{"formula": "YMn₃Pd₁₂", "sg": "P4/mmm", "xc": "r²SCAN", "maximum sphere-projected spin moment [μ_B]": 4.21}
{"formula": "CuNi2Se3", "sg": "P21/m", "xc": "r2SCAN+rVV10", "maximum sphere-projected spin moment [μ_B]": 0.51}